Compound	Functional	Remark	Result
monolayer phosphorene on TaN(110)	r²SCAN+rVV10	the sheet didn't stay whole	unrelaxed work of adhesion 2.60 J/m^2; vertical distance between the monolayer and the surface 2.41 Å; WF of the contact 4.35 eV; sheet-induced vacuum level shift 0.203 eV
monolayer SnS2 on MoSi2(110)	r²SCAN+rVV10	the sheet didn't stay whole	unrelaxed work of adhesion 2.20 J/m^2; vertical distance between the monolayer and the surface 2.36 Å; WF of the contact 4.11 eV; sheet-induced vacuum level shift 1.07 eV
single-layer tin disulfide contacted by gold(100)	r²SCAN+rVV10	-	unrelaxed work of adhesion 0.719 J/m^2; vertical distance between the monolayer and the surface 2.396 Å; WF of the contact 5.162 eV; sheet-induced vacuum level shift -0.066 eV
single-layer zirconium diselenide contacted by tungsten disilicide (110)	r²SCAN+rVV10	-	unrelaxed work of adhesion 0.942 J/m^2; vertical distance between the monolayer and the surface 2.665 Å; WF of the contact 4.294 eV; sheet-induced vacuum level shift 0.757 eV
single-layer α-In2Se3 (tetrahedral indium down) contacted by platinum ditelluride	r²SCAN+rVV10	-	unrelaxed work of adhesion 0.303 J/m^2; vertical distance between the monolayer and the surface 3.04 Å; WF of the contact 4.36 eV; sheet-induced vacuum level shift 1.30 eV
single-layer phosphorene contacted by nickel ditelluride	r²SCAN+rVV10	-	unrelaxed work of adhesion 0.349 J/m^2; vertical distance between the monolayer and the surface 3.394 Å; WF of the contact 4.655 eV; sheet-induced vacuum level shift 0.050 eV
single-layer hafnium disulfide contacted by tungsten disilicide (110)	r²SCAN+rVV10	-	unrelaxed work of adhesion 0.839 J/m^2; vertical distance between the monolayer and the surface 2.716 Å; WF of the contact 4.328 eV; sheet-induced vacuum level shift 0.723 eV
single-layer h-BN contacted by tungsten(111)	r²SCAN+rVV10	-	unrelaxed work of adhesion 0.453 J/m^2; vertical distance between the monolayer and the surface 3.086 Å; WF of the contact 4.308 eV; sheet-induced vacuum level shift -1.086 eV
single-layer phosphorene contacted by aluminum(110)	r²SCAN+rVV10	-	unrelaxed work of adhesion 0.940 J/m^2; vertical distance between the monolayer and the surface 2.485 Å; WF of the contact 4.149 eV
single-layer indium monoselenide contacted by titanium diselenide	r²SCAN+rVV10	-	unrelaxed work of adhesion 0.233 J/m^2; vertical distance between the monolayer and the surface 3.402 Å; WF of the contact 5.513 eV; sheet-induced vacuum level shift -0.124 eV
single-layer arsenene contacted by niobium disulfide	r²SCAN+rVV10	-	unrelaxed work of adhesion 0.299 J/m^2; vertical distance between the monolayer and the surface 3.218 Å; WF of the contact 6.268 eV; sheet-induced vacuum level shift -0.818 eV
monolayer ZrSe3 on Au(100)	r²SCAN+rVV10	the sheet didn't stay whole	unrelaxed work of adhesion 1.056 J/m^2; vertical distance between the monolayer and the surface 2.569 Å; WF of the contact 5.165 eV; sheet-induced vacuum level shift -0.069 eV